DFT results

| Formula | Symmetry | Theory | Formation energy [eV per atom] |
|---|---|---|---|
| GeGaAsS | P3m1 | PET-OMAD-S+D3(BJ) (machine-learned potential) | -0.3 |
| Sc₄MgNa₂Si₈O₂₄ | C2/m | r2SCAN | -3.2 |
| TiAg₂RbF₈ | P1̄ | r2SCAN | -2.6 |
| Fe3Ni2Pd2 | Cmmm | r2SCAN | 0.0 |